DFT results

## Cs3 Na1 O8 W2 (No. 31)
DFT (r2SCAN) results
magnetic moment: 0.00 μB/formula unit

## Tl3AsS4 (I-43m)
r²SCAN+rVV10 results
magnetic moment: 0.00 μB/formula unit

## Ca1 La2 O4 (No. 166)
DFT-PBE results
magnetic moment: 0.00 μB/formula unit

## Al3 Ni12 Zr1 (No. 123)
DFT (r2SCAN) results
magnetic moment: 2.4 μB/formula unit

## Co1 Fe1 Ni8 (No. 65)
DFT (r2SCAN) results
remark: another spin order may be lower
magnetic moment: 10.44 μB/formula unit

## F22 Ge1 In3 Lu3 (No. 148)
DFT (r2SCAN) results
magnetic moment: 0.00 μB/formula unit

## B1 Be2 Ga1 S5 (No. 1)
DFT (r2SCAN) results
magnetic moment: 0.00 μB/formula unit

## Sr3Si2As4 (C2/c)
DFT (r2SCAN) results
magnetic moment: 0.00 μB/formula unit